{"formula": "BaOsSbO6", "sg": "P312", "xc": "DFT-LDA", "remark": "doubtful", "cell volume (Z = 1) [Å³]": 134.9}
{"formula": "CoAl2", "sg": "P-3m1", "xc": "GGA-PBEsol", "cell volume [Å³]": 40.13, "number of formula units Z": 1}
{"formula": "Sr3Mg2Ag2Bi4", "sg": "P-3m1", "xc": "PET-OMat-S (machine-learned potential)", "cell volume (11 atoms) [Å³]": 352.1}
{"formula": "NbCu2", "sg": "Immm", "xc": "AM05", "cell volume [Å³]": 80.77, "number of atoms in the cell": 6}
{"formula": "Co3Al", "sg": "Pm-3m", "xc": "r²SCAN", "cell volume [Å³]": 46.12, "number of formula units Z": 1}
{"formula": "BaNiSi2", "sg": "Pmmn", "xc": "r²SCAN", "cell volume [Å³]": 165.7, "number of atoms in the cell": 8, "volume per atom [Å³]": 20.71}
{"formula": "Hf4Mo", "sg": "R-3m", "xc": "SG4", "cell volume (hexagonal axes) [Å³]": 300.6, "number of atoms in the cell": 15}
{"formula": "B2 NiAl", "sg": "Pm-3m", "xc": "DFT-LDA", "cell volume [Å³]": 22.77, "number of formula units Z": 1}
{"formula": "NaAu(SO4)2", "sg": "P21/c", "xc": "r²SCAN", "cell volume [Å³]": 328.6, "number of atoms in the cell": 24}
{"formula": "Pt6CoNiSi8", "sg": "Cm", "xc": "SevenNet-l3i5 (machine-learned potential)", "cell volume (32 atoms) [Å³]": 466.2, "volume per atom [Å³]": 14.57}
{"formula": "InAlP2", "sg": "P-6m2", "xc": "RPBE", "cell volume [Å³]": 94.72, "number of formula units Z": 1}
{"formula": "Ni2Zn2SbAs", "sg": "P4mm", "xc": "GGA-PBEsol", "cell volume [Å³]": 87.65, "number of formula units Z": 1}
{"formula": "Y3BeI3", "sg": "P-31m", "xc": "r²SCAN", "cell volume [Å³]": 480.1, "number of atoms in the cell": 14, "volume per atom [Å³]": 34.29}
{"formula": "Mg2GaO4", "sg": "I4/mmm", "xc": "optPBE-vdW", "cell volume (Z = 2) [Å³]": 155.7}
{"formula": "Ca9Hg11O20", "sg": "P-1", "xc": "r²SCAN0", "cell volume [Å³]": 866.0, "number of atoms in the cell": 40}
{"formula": "Ti3In", "sg": "I4/mmm", "xc": "PET-OMAD-S (machine-learned potential)", "cell volume (8 atoms) [Å³]": 139.6}
{"formula": "In3GaSbAs3", "sg": "Amm2", "xc": "PET-OMat-S (machine-learned potential)", "cell volume [Å³]": 475.8, "number of atoms in the cell": 16, "volume per atom [Å³]": 29.74}
{"formula": "Ti2NiSi2", "sg": "P4/mbm", "xc": "GGA-PBEsol", "cell volume (10 atoms) [Å³]": 135.6, "volume per atom [Å³]": 13.56}
{"formula": "CBr4", "sg": "I-42m", "xc": "r²SCAN+D3(BJ)", "cell volume [Å³]": 298.3, "number of atoms in the cell": 10}
{"formula": "ordered HgS0.5Se0.5", "sg": "P3m1", "xc": "GGA-PBE", "cell volume (4 atoms) [Å³]": 115.4, "volume per atom [Å³]": 28.86}
{"formula": "Pb3SnTi2O9", "sg": "Cmmm", "xc": "revPBE", "cell volume (30 atoms) [Å³]": 401.8}
{"formula": "B3P2Sb", "sg": "P3m1", "xc": "r²SCAN", "cell volume [Å³]": 165.1, "number of atoms in the cell": 12}
{"formula": "NbMoCuAl3", "sg": "R3m", "xc": "PET-OMAD-S (machine-learned potential)", "cell volume (hexagonal axes, 18 atoms) [Å³]": 258.0}
{"formula": "WMoS3Se", "sg": "P3m1", "xc": "PBE+D3(BJ)", "cell volume [Å³]": 107.5, "number of formula units Z": 1}
{"formula": "IrPtSi2", "sg": "Pmn21", "xc": "GGA-PBE", "cell volume (Z = 2) [Å³]": 119.0}
{"formula": "CdI2-type magnesium dibromide", "xc": "PBE+D4", "cell volume [Å³]": 80.00, "number of atoms in the cell": 3}
{"formula": "Y2ZnGa8", "sg": "P4/mmm", "xc": "r²SCAN", "cell volume (Z = 1) [Å³]": 208.8}
{"formula": "ScNi4In", "sg": "F-43m", "xc": "r²SCAN", "cell volume [Å³]": 319.3, "number of atoms in the cell": 24, "volume per atom [Å³]": 13.30}
{"formula": "GeV2S7", "sg": "P-1", "xc": "r²SCAN+rVV10", "cell volume [Å³]": 1708, "number of formula units Z": 8}
{"formula": "ordered Ga0.2Al0.2In0.6Sb", "sg": "Cm", "xc": "GGA-PBEsol", "cell volume (20 atoms) [Å³]": 645.0}
{"formula": "Cs2Mn7As4Te2", "sg": "Cmm2", "xc": "r²SCAN+rVV10", "cell volume (30 atoms) [Å³]": 772.5}
{"formula": "Y2Cr4Zn3C3", "sg": "C2/c", "xc": "r²SCAN", "cell volume (48 atoms) [Å³]": 654.2}